First-principles data

When monoclinic LaSb₆Y₅ (space group C2/m) is calculated with r2SCAN+rVV10, the E_above_hull is 8 meV/atom, the cohesive energy per atom is 4.98 eV per atom, the density of states at the Fermi level is 0.11 per eV per atom, the γ_bare is 3.1 mJ/(mol K²), the calculated density is 5.98 g/cc and the formation energy with SOC is -1.418 eV per atom.
When Fe6Co (space group C2/m) is calculated with r²SCAN, the E_above_hull is 1 meV/atom, the cohesive energy per atom is 4.75 eV per atom, the density of states at the Fermi level is 0.55 per eV per atom, the γ_bare is 9.03 mJ/(mol K²) and the calculated density is 8.07 g/cc.
When clinopyroxene Ge₂MnO₆Sr is calculated with r2SCAN+U, the vib. entropy (50 K) is 13 J/(mol K), the vib. entropy (100 K) is 52 J/(mol K), the vib. entropy (200 K) is 136 J/(mol K), the vib. entropy (298 K) is 205 J/(mol K), the vib. entropy (600 K) is 353 J/(mol K) and the vib. entropy (1000 K) is 474 J/(mol K).
We ran r2SCAN+U on triclinic Br₉Cs₃KPu₂ (space group P1̄) and found that its E_above_hull is 6 meV/atom, its density of states at the Fermi level is 0.47 per eV per atom, its γ_bare is 16.5 mJ/(mol K²), its calculated density is 4.33 g/cc and its Fermi-level density of states g(EF) in the presence of SOC is 0.53 per eV per atom.
When amorphous germanium-silicon-tellurium (24 at.% Ge, 36 at.% Si and 40 at.% Te) is calculated with r2SCAN+rVV10 (remark: a learned potential made the glass), the vibrational entropy S_vib at 300 K is 4.34 k_B per atom and the zero-point energy per atom is 35.1 meV/atom.
We ran r²SCAN on monoclinic AgAu₆Y₂ (space group C2/m) and found that its E_above_hull is 99 meV/atom, its cohesive energy per atom is 4.09 eV per atom, its density of states at the Fermi level is 0.44 per eV per atom, its γ_bare is 9.36 mJ/(mol K²), its calculated density is 13.5 g/cc and its formation energy with SOC is -0.573 eV per atom.
We ran r2SCAN+rVV10 on monoclinic Te₁₂V₇ (space group C2/m) and found that its E_above_hull is 135 meV/atom, its cohesive energy per atom is 3.83 eV per atom, its density of states at the Fermi level is 0.25 per eV per atom, its γ_bare is 11.2 mJ/(mol K²), its calculated density is 6.56 g/cc and its formation energy with SOC is -0.424 eV per atom.
When ZrNiP (space group P-6m2) is calculated with PBEsol+DMFT, the electronic specific heat coefficient is 4.731 mJ/(mol K²).